Calculated properties

r²SCAN gives MnPt2O6 (P-31m) an elastic constant (C11) of 436 GPa, an elastic constant (C12) of 167 GPa, an elastic constant (C13) of 169 GPa, an elastic constant (C33) of 235 GPa, an elastic constant (C44) of 164 GPa and an elastic constant (C15) of -49.2 GPa.
r2SCAN+rVV10 predicts that C6H6CdN4O4 (P-1) has an elastic constant (C24) of 2.4 GPa, an elastic constant (C25) of 1.4 GPa, an elastic constant (C26) of 0.7 GPa, an elastic constant (C34) of 4.3 GPa, an elastic constant (C35) of -5.9 GPa and an elastic constant (C36) of 0.8 GPa.
r2SCAN+rVV10 predicts that KEu2I5 (P21/c, no. 14) has an elastic constant (C11) of 35.2 GPa, an elastic constant (C12) of 16.0 GPa, an elastic constant (C13) of 16.0 GPa, an elastic constant (C22) of 35.0 GPa, an elastic constant (C23) of 13.4 GPa and an elastic constant (C33) of 30.3 GPa.
r²SCAN gives CaCu2O4 (Pbcm, no. 57) an elastic constant (C44) of 78.2 GPa, an elastic constant (C55) of 34.9 GPa and an elastic constant (C66) of 29.6 GPa.
r²SCAN gives TaVB4 (P6/mmm, no. 191) an elastic constant (C11) of 669 GPa, an elastic constant (C12) of 119 GPa, an elastic constant (C13) of 153 GPa, an elastic constant (C33) of 375 GPa and an elastic constant (C44) of 231 GPa.
r²SCAN predicts that YIr2Zn3 (P6/mmm, no. 191) has an elastic constant (C11) of 240 GPa, an elastic constant (C12) of 106 GPa, an elastic constant (C13) of 94.7 GPa, an elastic constant (C33) of 266 GPa and an elastic constant (C44) of 25.5 GPa.
r²SCAN predicts that V2MnNi9 (P4/mmm, no. 123) has an elastic constant (C11) of 314 GPa, an elastic constant (C12) of 171 GPa, an elastic constant (C13) of 172 GPa, an elastic constant (C33) of 308 GPa, an elastic constant (C44) of 143 GPa and an elastic constant (C66) of 148 GPa.
r2SCAN+rVV10 gives Mg2MnTe3 (Cc, no. 9) an elastic constant (C44) of 11.0 GPa, an elastic constant (C55) of 11.0 GPa, an elastic constant (C66) of 14.4 GPa, an elastic constant (C15) of 4.8 GPa, an elastic constant (C25) of -4.7 GPa and an elastic constant (C35) of 0.1 GPa.
r²SCAN gives MgCu2Ga4 (C2/m, no. 12) (remark: elastically unstable) an elastic constant (C46) of -18.8 GPa.
r2SCAN+rVV10 gives Li4MnSn2Se7 (Cc, no. 9) an elastic constant (C46) of 0.1 GPa.
r²SCAN predicts that CaAu6Al (P4/mmm, no. 123) (remark: elastically unstable) has an elastic constant (C11) of 94.5 GPa, an elastic constant (C12) of 110 GPa, an elastic constant (C13) of 94.0 GPa, an elastic constant (C33) of 148 GPa, an elastic constant (C44) of 31.1 GPa and an elastic constant (C66) of 17.1 GPa.
r2SCAN+rVV10 predicts that UCl3·6H2O (P2/c, no. 13) has an elastic constant (C46) of 0.6 GPa.
r²SCAN gives Ta5Ga2Ge (I4/mcm) an elastic constant (C11) of 391 GPa, an elastic constant (C12) of 103 GPa, an elastic constant (C13) of 136 GPa, an elastic constant (C33) of 321 GPa, an elastic constant (C44) of 122 GPa and an elastic constant (C66) of 119 GPa.
r²SCAN predicts that TiMo2Ga (Ama2) has an elastic constant (C44) of 103 GPa, an elastic constant (C55) of 66.7 GPa and an elastic constant (C66) of 71.2 GPa.
r²SCAN gives Sr2PtGaN (P21/m) an elastic constant (C44) of 18.5 GPa, an elastic constant (C55) of 27.3 GPa, an elastic constant (C66) of 20.5 GPa, an elastic constant (C15) of 0.3 GPa, an elastic constant (C25) of 3.1 GPa and an elastic constant (C35) of 16.4 GPa.
r²SCAN predicts that ScTiN2 (R-3m, no. 166) has an elastic constant (C11) of 507 GPa, an elastic constant (C12) of 123 GPa, an elastic constant (C13) of 129 GPa, an elastic constant (C33) of 513 GPa, an elastic constant (C44) of 195 GPa and an elastic constant (C14) of 3.5 GPa.
r2SCAN+rVV10 predicts that LiBr7 (P-1, no. 2) has an elastic constant (C11) of 37.2 GPa, an elastic constant (C12) of 1.8 GPa, an elastic constant (C13) of 9.6 GPa, an elastic constant (C22) of 21.0 GPa, an elastic constant (C23) of 4.2 GPa and an elastic constant (C33) of 33.5 GPa.
r²SCAN predicts that Zr4InC2S (P-6m2, no. 187) has an elastic constant (C11) of 288 GPa, an elastic constant (C12) of 72.9 GPa, an elastic constant (C13) of 76.8 GPa, an elastic constant (C33) of 267 GPa and an elastic constant (C44) of 100 GPa.
r²SCAN gives CaGe(PO4)2 (C2/c, no. 15) an elastic constant (C44) of 85.6 GPa, an elastic constant (C55) of 50.5 GPa, an elastic constant (C66) of 61.5 GPa, an elastic constant (C15) of 7.5 GPa, an elastic constant (C25) of -1.2 GPa and an elastic constant (C35) of -3.3 GPa.
r2SCAN+rVV10 predicts that BaCu2SnSe3S (P1, no. 1) has an elastic constant (C44) of 17.1 GPa, an elastic constant (C55) of 18.8 GPa, an elastic constant (C66) of 18.9 GPa, an elastic constant (C14) of 1.5 GPa, an elastic constant (C15) of 4.7 GPa and an elastic constant (C16) of 7.5 GPa.
r²SCAN predicts that ZrPt6Zn5 (Cmmm) has an elastic constant (C44) of 83.3 GPa, an elastic constant (C55) of 71.5 GPa and an elastic constant (C66) of 107 GPa.
r²SCAN gives Cu(HSeO3)2 (P21/c, no. 14) an elastic constant (C11) of 55.3 GPa, an elastic constant (C12) of 28.6 GPa, an elastic constant (C13) of 22.5 GPa, an elastic constant (C22) of 79.9 GPa, an elastic constant (C23) of 36.5 GPa and an elastic constant (C33) of 47.2 GPa.
r²SCAN gives Na2Sm2Ti3O10 (I4/mmm, no. 139) an elastic constant (C11) of 296 GPa, an elastic constant (C12) of 63.5 GPa, an elastic constant (C13) of 88.8 GPa, an elastic constant (C33) of 182 GPa, an elastic constant (C44) of 44.7 GPa and an elastic constant (C66) of 88.8 GPa.
r²SCAN predicts that TbPdGe2 (Immm, no. 71) has an elastic constant (C11) of 180 GPa, an elastic constant (C12) of 59.2 GPa, an elastic constant (C13) of 90.2 GPa, an elastic constant (C22) of 223 GPa, an elastic constant (C23) of 67.4 GPa and an elastic constant (C33) of 160 GPa.
r²SCAN predicts that Mg6Ag5Al (Immm, no. 71) has an elastic constant (C44) of 59.1 GPa, an elastic constant (C55) of 12.5 GPa and an elastic constant (C66) of 61.7 GPa.
r2SCAN+rVV10 gives YTe3 (Cmcm) an elastic constant (C11) of 104 GPa, an elastic constant (C12) of 12.3 GPa, an elastic constant (C13) of 70.5 GPa, an elastic constant (C22) of 59.5 GPa, an elastic constant (C23) of 11.5 GPa and an elastic constant (C33) of 107 GPa.
r2SCAN+U gives AgCr3O8 (C2/m) an elastic constant (C44) of 26.1 GPa, an elastic constant (C55) of 31.2 GPa, an elastic constant (C66) of 33.4 GPa, an elastic constant (C15) of 16.8 GPa, an elastic constant (C25) of 10.7 GPa and an elastic constant (C35) of 14.3 GPa.
r²SCAN gives Mg4Pd3Au2 (C2/m) an elastic constant (C44) of 53.7 GPa, an elastic constant (C55) of 31.4 GPa, an elastic constant (C66) of 58.6 GPa, an elastic constant (C15) of 28.6 GPa, an elastic constant (C25) of -11.1 GPa and an elastic constant (C35) of -12.2 GPa.
r²SCAN predicts that Ca3Al4Si2 (P-62m, no. 189) has an elastic constant (C11) of 109 GPa, an elastic constant (C12) of 29.9 GPa, an elastic constant (C13) of 47.2 GPa, an elastic constant (C33) of 97.4 GPa and an elastic constant (C44) of 52.7 GPa.
r2SCAN+rVV10 gives Sr3LaTe4 (Cmmm, no. 65) an elastic constant (C44) of 15.8 GPa, an elastic constant (C55) of 48.1 GPa and an elastic constant (C66) of 15.9 GPa.
r²SCAN gives La2AgIn3 (P3m1, no. 156) an elastic constant (C11) of 112 GPa, an elastic constant (C12) of 48.6 GPa, an elastic constant (C13) of 35.6 GPa, an elastic constant (C33) of 74.7 GPa, an elastic constant (C44) of 45.4 GPa and an elastic constant (C14) of 2.8 GPa.
r2SCAN+rVV10 gives C8H8O2 (P-1, no. 2) an elastic constant (C44) of 21.5 GPa, an elastic constant (C55) of 8.2 GPa, an elastic constant (C66) of 7.7 GPa, an elastic constant (C14) of 0.4 GPa, an elastic constant (C15) of 1.5 GPa and an elastic constant (C16) of 1.1 GPa.